Calculated properties

1. Bi₃SnRh₄Sr₂ (P-4m2): r²SCAN net μ_spin (SOC) 0.64 μB per formula unit
2. In₄AuY₅ (P4/mmm): r²SCAN net μ_spin (SOC) 0.06 μB per formula unit
3. Pt₂ScLa₂ (P4/mbm): r²SCAN net μ_spin (SOC) 0.00 μB per formula unit
4. Ir₄Pu₃P₄ (Immm): r²SCAN net μ_spin (SOC) 5.03 μB per formula unit
5. Pu₃LaK₄O₁₂ (I4/mmm): r²SCAN net μ_spin (SOC) 6.64 μB per formula unit
6. CuIrRh₄ (C2/m): r²SCAN net μ_spin (SOC) 0.28 μB per formula unit
7. Sn₂Y₄N (I4/mmm): r²SCAN net μ_spin (SOC) 0.79 μB per formula unit
8. Co₃U (R-3m): r²SCAN net μ_spin (SOC) 1.54 μB per formula unit
9. GaBi₆O₁₂ (R-3): r²SCAN net μ_spin (SOC) 1.76 μB per formula unit
10. PtNiLa₃ (C2/m): r²SCAN net μ_spin (SOC) 0.38 μB per formula unit
11. Yb3TlN (Pm-3m): r²SCAN net μ_spin (SOC) 0.86 μB per formula unit
12. Np₂Th₂N₇ (Fd-3m): r²SCAN net μ_spin (SOC) 0.93 μB per formula unit